DFT results

At the DFT (r2SCAN) level, Dy2CoSi2 in C2/m shows a cell volume of 374.2 Å³ and a number of formula units Z of 4.